Calculated properties

Crystal, Space group, Case, Method, Volume [Å³ per atom]
N4 Ru1 Ti1 W2, No. 164, -, HSE06, 9.8
B19 MoRh, Pmma, -, r2SCAN, 14.5
BaHgPb, P63/mmc, -, PBEsol, 33.6
BaNiF6, R-3m, +4.5% biaxial strain in the (0001) plane, r2SCAN-L, 14.4
A15 Ta3Pt, -, -, r2SCAN, 17.3
As2 Cu4 Na1, No. 166, -, r2SCAN, 16.2
As3 Ga4 In1 N2, No. 160, +2.4% [11-20] uniaxial strain, PBEsol, 19.0
Al1 O28 S8 Sr2, No. 14, -, r2SCAN, 14.4